Computed values

[r2SCAN+U] (0001) rosiaite-type manganese antimonate surface: surface energy per unit area = 0.70 J/m2
[r2SCAN+rVV10] (110) cubic Be₃ZnTe₄ surface [P4̄3m, cubic]: surface energy per unit area = 0.53 J/m2
[r2SCAN meta-GGA] (111) orthorhombic IrSiP surface [Pmn2₁, orthorhombic]: surface energy per unit area = 1.77 J/m2
[r2SCAN meta-GGA] Hf3C2N [Immm], (103) surface: surface energy per unit area = 1.77 J/m2
[r2SCAN meta-GGA] (103) tetragonal Pt₁₁Ge₆ surface [P4̄m2, tetragonal]: surface energy per unit area = 1.11 J/m2
[r2SCAN meta-GGA] (112̄0) hexagonal InLuO₃ surface [P6₃cm, hexagonal]: surface energy per unit area = 1.04 J/m2
[r2SCAN meta-GGA] Y7Ag3 [P63mc], (11-22) surface: surface energy per unit area = 1.08 J/m2
[r2SCAN meta-GGA] (001) triclinic Nb₂Sc₂F₁₃ surface [P1̄, triclinic], a different cut: surface energy per unit area = 0.62 J/m2
[r2SCAN meta-GGA] Ti2Ni2Sn [P42/mnm], (100) surface, 13.5 Å film: surface energy per unit area = 2.05 J/m2
[r2SCAN+rVV10] (010) monoclinic AlGa₂AsSe₃ surface [Cm, monoclinic]: surface energy per unit area = 0.63 J/m2
[r2SCAN meta-GGA] (0001) hexagonal SnZnSm surface [P6₃/mmc, hexagonal], a half-occupied layer of Sm termination above Sn: surface energy per unit area = 1.27 J/m2
[DFT-LDA] YZnNiGe2 [I-4m2], (100) surface, 6.0 Å film (remark: doubtful: it includes the strain energy of another functional's geometry): surface energy per unit area = 1.54 J/m2
[r2SCAN+rVV10] (001) tetragonal In₂CdGeN₄ surface [I4̄2m, tetragonal] (remark: may be polar): surface energy per unit area = 2.01 J/m2
[r2SCAN meta-GGA] (012) y-yttrium disilicate surface: surface energy per unit area = 1.22 J/m2
[r2SCAN meta-GGA] (010) monoclinic ordered Cd₀.₂₅Zn₀.₇₅S₀.₇₅Se₀.₂₅ surface [Cm, monoclinic], 3.9 Å slab: surface energy per unit area = 0.37 J/m2
[r2SCAN+D4] (101̄1) rhombohedral AlZn surface [R3̄m, rhombohedral]: surface energy per unit area = 0.97 J/m2
[r2SCAN meta-GGA] (101) tetragonal Pb₂Lu surface [I4/mmm, tetragonal], 14.5 Å slab: surface energy per unit area = 0.60 J/m2
[r2SCAN meta-GGA] (023) orthorhombic Ta₃NaN₅ surface [Cmcm, orthorhombic]: surface energy per unit area = 1.21 J/m2
[r2SCAN meta-GGA] (011) orthorhombic Nb₂RbO₄ surface [Amm2, orthorhombic]: surface energy per unit area = 0.89 J/m2
[r2SCAN+D3(BJ)] (001) cubic sodium hydride surface [Fm3̄m, cubic], 11.9 Å slab (remark: doubtful: it includes the strain energy of another functional's geometry): surface energy per unit area = 0.36 J/m2
[r2SCAN meta-GGA] (100) monoclinic PaNdC₂ surface [P2/m, monoclinic]: surface energy per unit area = 1.23 J/m2
[r2SCAN meta-GGA] (102) tetragonal AgSrSeF surface [P4/nmm, tetragonal], AgF termination above Se: surface energy per unit area = 0.51 J/m2
[r2SCAN+rVV10] (112̄0) rhombohedral PtNiO₃ surface [R3̄, rhombohedral], 7.7 Å slab (remark: not the ground state; doubtful: it includes the strain energy of another functional's geometry): surface energy per unit area = 2.17 J/m2
[HSE06 hybrid DFT] (110) cubic RuV₃ surface [Fm3̄m, cubic], 10.4 Å slab (remark: doubtful: it includes the strain energy of another functional's geometry): surface energy per unit area = 3.13 J/m2
[r2SCAN meta-GGA] (301) tetragonal Mo₃B₂ surface [P4/mbm, tetragonal]: surface energy per unit area = 3.11 J/m2
[r2SCAN+rVV10] (0001) trigonal MgSi₄C₄O surface [P3m1, trigonal] (remark: may be polar): surface energy per unit area = 2.70 J/m2
[r2SCAN+U] (101̄) monoclinic MoNb₉O₂₅ surface [C2, monoclinic], O termination above Nb, O (out of NbO), a half-occupied layer of O, Nb (out of NbO), O, O and O: surface energy per unit area = 0.92 J/m2
[PET-MAD-S 1.6 (machine-learned potential)] (001) tetragonal CdK₂GeSe₄ surface [I4̄2m, tetragonal], 10.2 Å slab: surface energy per unit area = 0.75 J/m2
[r2SCAN meta-GGA] (1̄11) triclinic Zn₁₅Mg₈CaS₂₄ surface [P1, triclinic]: surface energy per unit area = 0.51 J/m2
[r2SCAN meta-GGA] (101) chalcopyrite cadmium silicon arsenide surface: surface energy per unit area = 0.77 J/m2
[r2SCAN+rVV10] Zn5Te4S [Imm2], (010) surface, ending in Zn over Te, Te, Zn and ZnS: surface energy per unit area = 0.49 J/m2
[r2SCAN meta-GGA] (011̄2) rhombohedral Fe₆MoTi₂ surface [R3̄m, rhombohedral]: surface energy per unit area = 2.59 J/m2